formula  space group  system  method  remark  result
2H-zinc sulphide  -  Li_Zn  r2SCAN with HSE06 band edges  further charges may be stable  unpaired electrons (charge 0) 1; unpaired electrons (charge -1) 0.00
Sr3In2P4  Pnnm, No. 58  In_P, 4g site at (0.25, 0.83, 0)  r2SCAN+rVV10 with HSE06 band edges  -  unpaired electrons (charge +1) 1; unpaired electrons (charge -1) 1